NaBaPtH5 in Imm2 by r²SCAN → magnetic moment 0.00 μB per atom